Computed values

MgRhB (P6222) was studied in r2SCAN, where its absorption of a small sphere in water (400 to 700 nm) equals 13 μm²/μm³ and its absorption of a small sphere in water (700 to 1350 nm) equals 4.6 μm²/μm³.